Simulation summary

monoclinic MgSr2Ba6 [C2/m] by r²SCAN -> E above hull 15 meV atom⁻¹, energy of cohesion 1.97 eV atom⁻¹, density of states at the Fermi level 0.69 per eV per atom, bare linear specific-heat coefficient γ_b 14.67 mJ/(mol K²), theoretical density 3.18 g/cc
Tb2OsB6 [Pbam] by r²SCAN (remark: 4f levels left out) -> E above hull 0.0 meV atom⁻¹, density of states at the Fermi level 0.07 per eV per atom, bare linear specific-heat coefficient γ_b 1.44 mJ/(mol K²), theoretical density 9.79 g/cc, formation enthalpy with spin-orbit coupling -0.707 eV atom⁻¹
hexagonal GaZnTi4N2 [P-6m2] by r²SCAN -> E above hull 17 meV atom⁻¹, energy of cohesion 5.31 eV atom⁻¹, density of states at the Fermi level 0.42 per eV per atom, bare linear specific-heat coefficient γ_b 7.92 mJ/(mol K²), theoretical density 5.69 g/cc
orthorhombic Au2Ba6P [Pnnm] by r²SCAN -> E above hull 41 meV atom⁻¹, energy of cohesion 3.18 eV atom⁻¹, density of states at the Fermi level 0.82 per eV per atom, bare linear specific-heat coefficient γ_b 17.37 mJ/(mol K²), theoretical density 4.70 g/cc, formation enthalpy with spin-orbit coupling -0.681 eV atom⁻¹
cubic ZnPdY2 [Fm-3m] by r²SCAN -> E above hull 31 meV atom⁻¹, energy of cohesion 4.08 eV atom⁻¹, density of states at the Fermi level 0.55 per eV per atom, bare linear specific-heat coefficient γ_b 5.16 mJ/(mol K²), theoretical density 6.60 g/cc
hexagonal FeTaGe [P-62m] by r²SCAN -> E above hull 0.0 meV atom⁻¹, energy of cohesion 5.77 eV atom⁻¹, density of states at the Fermi level 0.46 per eV per atom, bare linear specific-heat coefficient γ_b 3.27 mJ/(mol K²), theoretical density 11.89 g/cc, formation enthalpy with spin-orbit coupling -0.271 eV atom⁻¹
infinite-layer CuCaO2, +1.6% (110) biaxial strain, out-of-plane dimension fixed by PBEsol+DMFT -> electronic heat capacity coefficient 4.024 mJ/(mol K²)
ScCuAs2 [P4/nmm] by r²SCAN -> E above hull 14 meV atom⁻¹, energy of cohesion 4.20 eV atom⁻¹, density of states at the Fermi level 0.20 per eV per atom, bare linear specific-heat coefficient γ_b 1.92 mJ/(mol K²), theoretical density 6.35 g/cc
tetragonal Sn3Ni12Ti [P4/mmm] by r²SCAN -> E above hull 4 meV atom⁻¹, energy of cohesion 4.61 eV atom⁻¹, density of states at the Fermi level 0.45 per eV per atom, bare linear specific-heat coefficient γ_b 16.8 mJ/(mol K²), theoretical density 9.39 g/cc, formation enthalpy with spin-orbit coupling -0.212 eV atom⁻¹
tetragonal ReMo4V5 [P4/mmm] by r²SCAN -> E above hull 9 meV atom⁻¹, energy of cohesion 5.55 eV atom⁻¹, density of states at the Fermi level 0.54 per eV per atom, bare linear specific-heat coefficient γ_b 12.8 mJ/(mol K²), theoretical density 9.66 g/cc, formation enthalpy with spin-orbit coupling -0.199 eV atom⁻¹
MgGaAs [Cmcm] by r²SCAN -> E above hull 108 meV atom⁻¹, energy of cohesion 2.91 eV atom⁻¹, density of states at the Fermi level 0.13 per eV per atom, bare linear specific-heat coefficient γ_b 0.90 mJ/(mol K²), theoretical density 4.57 g/cc
orthorhombic V3GeC [Cmcm] by r²SCAN -> vibrational entropy at 50 K 4.0 J/(mol K), vibrational entropy at 100 K 22.0 J/(mol K), vibrational entropy at 200 K 67.0 J/(mol K), vibrational entropy at 298 K 104.0 J/(mol K), vibrational entropy at 600 K 181.5 J/(mol K), vibrational entropy at 1000 K 243.0 J/(mol K)
tetragonal Pd2ScLi [P4/mmm] by PET-OMAD-S (machine-learned potential) -> average linear thermal expansion coefficient at 300 K 13.79 ×10⁻⁶ K⁻¹, Grüneisen parameter at 300 K 1.710, C_p(300 K) 92.72 J/(mol K), absolute entropy at 298.15 K 126.72 J/(mol K)
EuYb2SbI3 [P4/mmm] by r2SCAN+rVV10 -> E above hull 30 meV atom⁻¹, energy of cohesion 3.57 eV atom⁻¹, density of states at the Fermi level 0.10 per eV per atom, bare linear specific-heat coefficient γ_b 1.68 mJ/(mol K²), theoretical density 6.55 g/cc, formation enthalpy with spin-orbit coupling -1.529 eV atom⁻¹
zinc-blende gallium bismuthide (GaBi) by r2SCAN+rVV10 -> E above hull 5 meV atom⁻¹, energy of cohesion 2.78 eV atom⁻¹, density of states at the Fermi level 0.05 per eV per atom, bare linear specific-heat coefficient γ_b 0.24 mJ/(mol K²), theoretical density 7.34 g/cc, formation enthalpy with spin-orbit coupling 0.027 eV atom⁻¹
monoclinic Ti4CO5 [C2/m] by r2SCAN+U -> E above hull 53 meV atom⁻¹, density of states at the Fermi level 0.31 per eV per atom, bare linear specific-heat coefficient γ_b 7.4 mJ/(mol K²), theoretical density 4.30 g/cc